crystal & symmetry & method & unit-cell volume (hexagonal axes) [Å³] & number of atoms in the cell \\
\hline
GaS & R-3m & rVV10 & 269.6 & 12 \\